| compound | space group | functional | result |
|---|---|---|---|
| ordered PdIn0.75Al0.25 | R3 | r2SCAN | imaginary part of the interband dielectric function at 3 eV 12; imaginary part of the interband dielectric function at 5 eV 6.0 |
| C10H16CdN2O4S4 | P-1 | HSE06 | ε_∞ 2.72; refractive index 1.65; birefringence 0.157; R (below E_g) 0.060; optical polarizability 34.1 Å³ per formula unit |